Calculations on Ca3RhN3 [P63/m] with GGA-PBEsol yield a mass density of 3.96 g/cm^3 and an electronic density of states at the Fermi level N(EF) of 0.57 per eV per atom.